Computed values

Sr3W2O9 (C2/c, No. 15), point defect Sr_{i} by r²SCAN with HSE06 band edges (remark: further charges may be stable) => transition level above valence band (+2/+1) 3.61 eV, transition level below conduction band (+2/+1) 0.69 eV
delafossite AgScO2 (R-3m, No. 166), point defect O_{i} by r²SCAN with HSE06 band edges => transition level above valence band (-1/-2) 2.44 eV, transition level below conduction band (-1/-2) 1.07 eV
bixbyite In2O3 (Ia-3, No. 206), Sn_{In}–V_{O} pair by HSE06 => transition level above valence band (+3/+1) 2.12 eV, transition level below conduction band (+3/+1) 0.48 eV
Sr2ZnWO6 (P21/c, No. 14), point defect N_{O}, on the 4e position, fractional coordinates 0.27, 0.72, 0.03 by DD-RSH-CAM (remark: The perfect crystal gains by a distortion that a defect or a carrier set off in another calculation, so it is probably unstable at 0 K, and these numbers are for the undistorted form) => transition level above valence band (+3/+2) 1.96 eV, transition level below conduction band (+3/+2) 3.89 eV
Zn3BeTe4 (I-42m), Li on Zn's site, site 2a at 0 0 0 by HSE06 => transition level above valence band (0/-1) 0.07 eV, transition level below conduction band (0/-1) 2.72 eV
pyrochlore Y2Ge2O7 (Fd-3m), Ge on Y's site by HSE06 => transition level above valence band (+1/-1) 3.37 eV, transition level below conduction band (+1/-1) 1.82 eV
Cu2GeS3 (Imm2, No. 44), point defect N_{S}, at (0, 0.5, 0.26) on the 2b Wyckoff position by HSE06 => transition level above valence band (0/-1) 0.04 eV, transition level below conduction band (0/-1) 0.61 eV
monoclinic HfO2 (P21/c), Si on Hf's site next to interstitial N by HSE06 => transition level above valence band (+1/-1) 2.64 eV, transition level below conduction band (+1/-1) 3.05 eV
a-La0.1818Hf0.1818O0.6364, holes trapped by the film itself, site-to-site average by r2SCAN (remark: the same calculation in HSE06 failed its lab check; a learned potential made the glass) => transition level above valence band (+2/+1) 0.63 eV, transition level above valence band (+1/0) 0.14 eV, transition level above valence band (+2/0) 0.39 eV
Zn2SiO4 phase II, point defect Zn_{Si} by HSE06 => transition level above valence band (-1/-2) 2.26 eV, transition level below conduction band (-1/-2) 2.47 eV
monoclinic ZrO2 (P21/c), Al on Zr's site by PBE0 (remark: the host may rearrange around Al_Zr(+1)) => transition level above valence band (+1/0) 0.92 eV
Cd3SeS2 (Fdd2, No. 43), point defect Se_{i} by r²SCAN+rVV10 with HSE06 band edges => transition level above valence band (+2/+1) 0.40 eV, transition level below conduction band (+2/+1) 1.50 eV, transition level above valence band (+1/0) 0.53 eV, transition level below conduction band (+1/0) 1.37 eV